DFT results

| Crystal | Space group | Functional | Bulk modulus [GPa] | expt. |
|---|---|---|---|---|
| ordered Sn0.6Ge0.4S2 | P-3m1 | rVV10 | 38 | - |
| Ba2PdCu3 | Fmmm | DFT (r2SCAN) | 48 | - |
| rock-salt MgS | Fm-3m | r²SCAN0 | 82 | bulk modulus 78.9 GPa |
| TiMnIr | Imma | PET-OMat-S (machine-learned potential) | 207 | - |
| TaNb2 | Cmcm | PET-MAD-S 1.6 (machine-learned potential) | 114 | - |
| Zn2InTaN4 | Pmn2_1 | DFT (r2SCAN) | 157 | - |
| Sr4BiSbO | I4mm | r²SCAN+rVV10 | 42 | - |
| In2SbTe | R3m | r²SCAN+rVV10 | 37 | - |
| beta-lead tellurite | - | DFT (r2SCAN) | 36 | - |
| Li2Al2SeS3 | C2 | MACE-MPA-0 (machine-learned potential) | 43 | - |
| Ti2VO5 | C2/c | r²SCAN+U | 189 | - |
| Co2TaAl | P4/mmm | PET-OMat-S (machine-learned potential) | 191 | - |